Simulation summary

When Mg14FeZn (P-6m2) is calculated with r2SCAN, the average QTAIM atomic volume of Mg is 15.6 Å3, the average QTAIM atomic volume of Fe is 57.6 Å3 and the average QTAIM atomic volume of Zn is 43.0 Å3.